Q: What does r²SCAN give for N₆Ta₅ (P6₃/mcm, #193)?
A: The thermal expansion coefficient along the a axis at 300 K is 5.7 ppm/K, the coefficient of linear thermal expansion (CLTE) parallel to b at 300 K is 5.7 ppm/K and the linear thermal expansion coefficient along the c axis at 300 K is 5.5 ppm/K.

Q: What does r²SCAN give for Cr₂MnS₄ (C2/m, #12)?
A: The thermal expansion coefficient along the a axis at 300 K is 10.8 ppm/K, the coefficient of linear thermal expansion (CLTE) parallel to b at 300 K is 9.7 ppm/K and the linear thermal expansion coefficient along the c axis at 300 K is 8.5 ppm/K.